First-principles data

## CdCe2N2Se2 in P4_2/nmc
DFT-r2SCAN results
cell volume V: 292.3 Å³
number of formula units Z: 2

## Sc2TeSe in P6_3/mmc
SCAN results
cell volume V (8 atoms): 180.0 Å³
volume per atom: 22.50 Å³

## Zn5STe4 in I-4
r2SCAN+rVV10 results
cell volume V: 522.3 Å³
number of formula units Z: 2

## SrBF4I in F-43m
revPBE results
cell volume V: 552.0 Å³
number of atoms in the cell: 28